Simulation summary

r²SCAN+U run on NiRb2Cs2O5 (space group P-1, No. 2) finished: unit cell volume (20 atoms) = 451.4 Å³, volume per atom = 22.57 Å³
r2SCAN meta-GGA run on cubic Lu2O3 finished: unit cell volume (80 atoms) = 1111 Å³, volume per atom = 13.89 Å³
r²SCAN+rVV10 run on NpCe3Tl4S8 (space group R-3m, No. 166) finished: unit cell volume (hexagonal axes, 48 atoms) = 1338 Å³
DFT (PBEsol) run on Mn2Fe2Co2SnSi (space group P-4m2) finished: unit cell volume = 93.72 Å³, number of formula units Z = 1